## SrBaRb2I6 [R3, rhombohedral]
MACE-MPA-0 (machine-learned potential) results
unit-cell volume (hexagonal axes, 30 atoms): 1627 Å³

## CoMo2As3 [R-3c, rhombohedral]
r²SCAN+rVV10 results
unit-cell volume (hexagonal axes): 1127 Å³
number of formula units Z: 12

## Ga4Rh2Sc [R-3m, rhombohedral]
r²SCAN+rVV10 results
unit-cell volume (hexagonal axes, 21 atoms): 330.6 Å³

## Th5Gd2O13 [P1, triclinic]
r2SCAN results
unit-cell volume (Z = 1): 303.6 Å³